First-principles data

1. LuThO$_{2}$N [P3m1, trigonal]: HSE06 unit-cell volume 72.50 Å³, number of atoms in the cell 5
2. ZrTi5C6 [C2/m]: PET-MAD-S 1.6 (machine-learned potential) unit-cell volume (Z = 2) 257.5 Å³
3. TiTa5Al2 [P-4m2]: r²SCAN unit-cell volume 137.9 Å³, number of formula units Z 1
4. Y$_{2}$C electride [R-3m, rhombohedral]: optPBE-vdW unit-cell volume (hexagonal axes, 9 atoms) 207.0 Å³